Computed values

W3VN4 [No. 187] by GGA-PBEsol → lattice constant a 2.819 Å, lattice constant c 11.23 Å, density 14.15 g/cm³, mean distance to the nearest neighbour 2.136 Å